First-principles data

1. HfSiO4 (space group I41/amd, tetragonal), Hf self-interstitial: HSE06 E(+1/0) - E_VBM 5.64 eV, E_CBM - E(+1/0) 1.59 eV, E(-3/-4) - E_VBM 6.28 eV, E_CBM - E(-3/-4) 0.95 eV
2. Cu2InAlSe4 (space group I-42m, tetragonal), Sn-on-In substitution: DD-RSH-CAM E(+1/0) - E_VBM 1.18 eV, E_CBM - E(+1/0) 0.51 eV, E(0/-1) - E_VBM 1.52 eV, E_CBM - E(0/-1) 0.17 eV
3. BN (space group F-43m), vacancy of B next to a vacancy of N: PBE0 E(+2/+1) - E_VBM 1.52 eV, E(+1/0) - E_VBM 2.19 eV, E(0/-1) - E_VBM 2.81 eV, E(-1/-2) - E_VBM 3.27 eV
4. Bi3Al5O12 (space group Ia-3d), Cr on Al's site, site 24d at 0.38 0 0.25: HSE06 E(+3/+2) - E_VBM 0.40 eV, E_CBM - E(+3/+2) 3.96 eV, E(+2/+1) - E_VBM 0.78 eV, E_CBM - E(+2/+1) 3.58 eV, E(+1/0) - E_VBM 2.10 eV, E_CBM - E(+1/0) 2.26 eV
5. BaGa2Se4 (space group Cccm, orthorhombic), Ga-site vacancy: r²SCAN+rVV10 with HSE06 band edges E(+2/+1) - E_VBM 0.60 eV, E_CBM - E(+2/+1) 2.21 eV, E(+1/0) - E_VBM 0.96 eV, E_CBM - E(+1/0) 1.85 eV, E(0/-1) - E_VBM 1.18 eV, E_CBM - E(0/-1) 1.63 eV
6. HgBeS2 (space group I-42d), F on S's site: HSE06 E(+1/-1) - E_VBM 1.72 eV, E_CBM - E(+1/-1) 0.77 eV
7. Y2(CO3)3 (space group I213), interstitial Y: HSE06 (remark: further charges may be stable) E(+3/+1) - E_VBM 4.50 eV, E_CBM - E(+3/+1) 3.23 eV, E(+1/-1) - E_VBM 5.75 eV, E_CBM - E(+1/-1) 1.98 eV, E(-1/-3) - E_VBM 6.70 eV, E_CBM - E(-1/-3) 1.03 eV
8. cubic Dy2O3, Dy-site vacancy, crystallographic site 8a located at 0, 0, 0: r²SCAN with HSE06 band edges (remark: 4f levels left out) E(-2/-3) - E_VBM 1.94 eV, E_CBM - E(-2/-3) 3.55 eV
9. 1:2 ordered perovskite Ba3MgNb2O9, O-site vacancy, 6i site at (0.17, 0.83, 0.67): DD-RSH-CAM (remark: further charges may be stable) E(+2/+1) - E_VBM 4.26 eV, E_CBM - E(+2/+1) 1.12 eV, E(+1/0) - E_VBM 4.73 eV, E_CBM - E(+1/0) 0.65 eV
10. CuAlTeSe (space group Cc, monoclinic), N-on-Se substitution: r²SCAN with HSE06 band edges E(0/-1) - E_VBM 0.07 eV, E_CBM - E(0/-1) 2.09 eV
11. moganite (SiO2), P-on-Si substitution, on the 8f position with (x, y, z) = (0.17, 0.25, 0.15): HSE06 E(+1/-1) - E_VBM 6.10 eV, E_CBM - E(+1/-1) 1.67 eV
12. CdAs2 (space group I4122, tetragonal), Sn-on-As substitution: r²SCAN+rVV10 with HSE06 band edges (remark: further charges may be stable) E(0/-1) - E_VBM 0.24 eV, E_CBM - E(0/-1) 0.69 eV
13. Cu2HfTe2Se (space group C2/m, monoclinic), N-on-Se substitution: HSE06 E(0/-1) - E_VBM 0.02 eV, E_CBM - E(0/-1) 0.86 eV
14. Sr2Sn (space group Pnma, orthorhombic), C-on-Sn substitution: DD-RSH-CAM (remark: further charges may be stable) E(+2/0) - E_VBM 0.02 eV, E_CBM - E(+2/0) 0.53 eV
15. chalcostibite CuSbS2 (space group Pnma), Co on Cu's site: r²SCAN+rVV10 with HSE06 band edges E(+1/0) - E_VBM 1.00 eV, E_CBM - E(+1/0) 0.62 eV, E(0/-1) - E_VBM 1.55 eV, E_CBM - E(0/-1) 0.07 eV, E(-1/-2) - E_VBM 1.58 eV, E_CBM - E(-1/-2) 0.04 eV
16. GaP, pair made of a Cd-on-Ga substitution and an O-on-P substitution: r2SCAN E(0/-2) - E_VBM 1.56 eV